When triclinic CaSi2O5 is calculated with r2SCAN, the lattice thermal conductivity along the a axis at room temperature from the Boltzmann transport equation with r2SCAN is 4.79 W/m-K, the κL along b at room temperature (r2SCAN, phonon BTE) is 8.78 W/m-K, the r2SCAN BTE lattice thermal conductivity along c at room temperature is 6.69 W/m-K, the phonon mean free path at which the normalized cumulative κL reaches 0.5 (BTE with r2SCAN, T = 300 K) is 37.1 nm, the isotope-pure κph at room temperature, averaged over directions (BTE, r2SCAN) is 6.76 W/m-K and the Γ_4ph/Γ_total of heat-carrying phonons at room temperature (r2SCAN, BTE) is 5.0 %.